| compound | symmetry | case | theory | remark | result | observed |
|---|---|---|---|---|---|---|
| a-ZrHfAlO<sub>x</sub>N<sub>y</sub> (Zr:Hf:Al = 55:33:12, O:N = 64:36) | - | - | r2SCAN+rVV10 | a learned potential made the glass | mass density ρ<sub>m</sub> 6.746 g/cm3; Young's modulus of elasticity 148.286 GPa; mean coordination of the cations 5.787; average distance between bonded atoms 2.110 Å; energy of formation -2.853 eV per atom | - |
| barium gold bismuth antimonide (Ba<sub>2</sub>Au<sub>4</sub>BiSb<sub>3</sub>) | P-4m2 | - | r2SCAN+rVV10 | - | mass per unit volume 10.1 g/cm3 | - |
| a-In<sub>0.11</sub>Sb<sub>0.57</sub>Te<sub>0.18</sub>Se<sub>0.14</sub> | - | - | r2SCAN+rVV10 | a learned potential made the glass | dens. 6.07 g/cm3 | - |
| a-HfAlO<sub>x</sub>N<sub>y</sub> (Hf:Al = 74:26, O:N = 66:34) | - | - | r2SCAN+rVV10 | a learned potential made the glass | dens. 8.60 g/cm3 | - |
| aluminum niobium oxide (AlNb<sub>3</sub>O<sub>6</sub>) | R-3 | - | r²SCAN | - | mass per unit volume 5.30 g/cm3; ΔE vs. competing phases 52 meV atom⁻¹ | - |
| MgPd intermetallic | P4/mmm | - | r²SCAN | - | mass per unit volume 6.93 g/cm3; cohesive energy (E<sub>coh</sub>) 3.62 eV per atom; electronic density of states at the Fermi level N(E<sub>F</sub>) 0.322 per eV per atom | - |
| Fe<sub>0.78</sub>P<sub>0.22</sub> amorphous alloy | - | - | r²SCAN | a learned potential made the glass | dens. 7.09 g/cm3 | - |
| nickel beryllium silicide (Ni<sub>3</sub>BeSi<sub>4</sub>) | R-3m | - | r²SCAN | - | mass per unit volume 5.22 g/cm3; ΔE vs. competing phases -6 meV atom⁻¹; cohesive energy (E<sub>coh</sub>) 4.99 eV per atom; electronic density of states at the Fermi level N(E<sub>F</sub>) 0.17 per eV per atom | - |
| Hg3ZnS4 | I-42m | - | r²SCAN | - | mass per unit volume 6.82 g/cm3; ΔE vs. competing phases 30 meV atom⁻¹; cohesive energy (E<sub>coh</sub>) 2.23 eV per atom | - |
| a-Si<sub>0.69</sub>Zr<sub>0.15</sub>Y<sub>0.09</sub>B<sub>0.07</sub>O<sub>1.92</sub> | - | - | r2SCAN+rVV10 | a learned potential made the glass | mass density ρ<sub>m</sub> 2.955 g/cm3; Young's modulus of elasticity 70.794 GPa; mean coordination of the cations 4.397; average distance between bonded atoms 1.795 Å; energy of formation -3.093 eV per atom | - |
| Ti4CuInC2 | P-6m2 | - | r²SCAN | - | mass per unit volume 5.85 g/cm3 | - |
| silver aluminum selenide (AgAl<sub>5</sub>Se<sub>8</sub>) | P-42m | - | r²SCAN | - | mass per unit volume 4.14 g/cm3; ΔE vs. competing phases 11 meV atom⁻¹; cohesive energy (E<sub>coh</sub>) 3.85 eV per atom | - |
| Zr2Rh3Ir3Au4 | P-3m1 | - | r²SCAN | - | mass per unit volume 15.97 g/cm3; cohesive energy (E<sub>coh</sub>) 5.72 eV per atom; electronic density of states at the Fermi level N(E<sub>F</sub>) 0.556 per eV per atom | - |
| Fe<sub>0.68</sub>Nb<sub>0.12</sub>Co<sub>0.08</sub>B<sub>0.12</sub> amorphous alloy | - | - | r²SCAN | a learned potential made the glass | mass density ρ<sub>m</sub> 7.757 g/cm3; ⟨CN⟩ 12.365; average distance between bonded atoms 2.567 Å; energy of formation 0.066 eV per atom | - |
| a-La<sub>0.69</sub>Sr<sub>0.31</sub>O<sub>1.345</sub> | - | - | r2SCAN+rVV10 | a learned potential made the glass | mass density ρ<sub>m</sub> 5.646 g/cm3; Young's modulus of elasticity 65.192 GPa; mean coordination of the cations 5.858; average distance between bonded atoms 2.456 Å; energy of formation -3.438 eV per atom | - |
| Li9La2As5 | P63mc | - | r²SCAN | - | mass per unit volume 3.80 g/cm3; ΔE vs. competing phases 30 meV atom⁻¹; cohesive energy (E<sub>coh</sub>) 3.33 eV per atom | - |
| a-SiBO<sub>x</sub>N<sub>y</sub> (Si:B = 88:12, O:N = 21:79) | - | - | r2SCAN+rVV10 | a learned potential made the glass | mass density ρ<sub>m</sub> 2.948 g/cm3; Young's modulus of elasticity 234.155 GPa; mean coordination of the cations 3.919; average distance between bonded atoms 1.697 Å; energy of formation -1.376 eV per atom | - |
| Ta<sub>9</sub>Ir<sub>8</sub>AuGa<sub>2</sub>Ge<sub>7</sub> | I-4m2 | - | r²SCAN | - | mass per unit volume 13.72 g/cm3; ΔE vs. competing phases 13 meV atom⁻¹; cohesive energy (E<sub>coh</sub>) 6.74 eV per atom | - |
| a-AlSiO<sub>x</sub>N<sub>y</sub> (Al:Si = 58:42, O:N = 73:27) | - | - | a learned potential | - | ρ<sub>mass</sub> 2.809 g/cm3; number density (ρ<sub>N</sub>) 83.570 atoms/nm³; average cation CN 4.185 | - |
| LiSe | C2/m | - | r2SCAN+D4 | - | mass per unit volume 3.27 g/cm3 | - |
| amorphous Ge9Se75S16 | - | - | r2SCAN+rVV10 | a learned potential made the glass | mass density ρ<sub>m</sub> 3.891 g/cm3; Young's modulus of elasticity 12.341 GPa; ⟨CN⟩ 2.180; average distance between bonded atoms 2.325 Å; energy of formation 0.012 eV per atom | - |
| double perovskite Ca2CoTaO6 | - | - | r2SCAN+U | - | mass per unit volume 6.26 g/cm3; ΔE vs. competing phases 21 meV atom⁻¹ | - |
| PtPN | P2<sub>1</sub>3 | - | HSE06 | - | mass per unit volume 11.03 g/cm3; mean distance to the closest neighbouring atom 1.846 Å; unit-cell parameter a 5.249 Å; nearest-neighbor distance averaged over N atoms 1.665 Å; nearest-neighbor distance averaged over P atoms 1.665 Å | - |
| TiGeO<sub>4</sub> | I4<sub>1</sub>/a | - | r²SCAN | - | mass per unit volume 5.39 g/cm3; ΔE vs. competing phases 115 meV atom⁻¹; cohesive energy (E<sub>coh</sub>) 5.78 eV per atom | - |
| ReWZr2S8 | P3m1 | - | r2SCAN+D3(BJ) | - | mass per unit volume 5.576 g/cm3; mean distance to the closest neighbouring atom 2.481 Å; unit-cell parameter a 3.377 Å; c lattice constant 24.40 Å; mean bond length between the Re site and its 6 nearest neighbours 2.409 Å | - |
| Li<sub>2</sub>Mg<sub>7</sub> intermetallic | Immm | no spin | r2SCAN+rVV10 | - | mass per unit volume 1.56 g/cm3; cohesive energy (E<sub>coh</sub>) 1.78 eV per atom; electronic density of states at the Fermi level N(E<sub>F</sub>) 0.381 per eV per atom | - |
| BaPd<sub>2</sub>Sn intermetallic | Pmmn | - | r2SCAN+rVV10 | - | mass per unit volume 7.66 g/cm3; ΔE vs. competing phases -17 meV atom⁻¹; cohesive energy (E<sub>coh</sub>) 4.40 eV per atom; electronic density of states at the Fermi level N(E<sub>F</sub>) 0.64 per eV per atom | - |
| zinc orthotellurate | R-3 | - | r²SCAN | - | mass per unit volume 6.22 g/cm3; ΔE vs. competing phases 30 meV atom⁻¹; cohesive energy (E<sub>coh</sub>) 3.82 eV per atom | - |
| Y<sub>3</sub>Ga<sub>5</sub> intermetallic | Pnma | - | r2SCAN+rVV10 | - | mass per unit volume 6.13 g/cm3; ΔE vs. competing phases 26 meV atom⁻¹; cohesive energy (E<sub>coh</sub>) 4.28 eV per atom; electronic density of states at the Fermi level N(E<sub>F</sub>) 0.46 per eV per atom | - |
| potassium magnesium chloride | Pm-3m | - | r2SCAN+rVV10 | - | mass per unit volume 2.34 g/cm3; ΔE vs. competing phases 24 meV atom⁻¹; cohesive energy (E<sub>coh</sub>) 3.60 eV per atom | KMgCl3 (phase not stated): density = 2.2 g/cm³ |
| gold gallium aluminum oxide (Au<sub>2</sub>GaAlO<sub>4</sub>) | P-3m1 | - | r²SCAN | - | mass per unit volume 9.93 g/cm3; ΔE vs. competing phases 13 meV atom⁻¹; cohesive energy (E<sub>coh</sub>) 4.75 eV per atom | - |
| barium silver arsenide (BaAg<sub>2</sub>As<sub>2</sub>) | P4/mmm | - | r²SCAN | - | mass per unit volume 6.995 g/cm3; mean distance to the closest neighbouring atom 2.876 Å; unit-cell parameter a 4.372 Å; c lattice constant 6.246 Å; mean bond length between the Ag site and its 4 nearest neighbours 2.739 Å | - |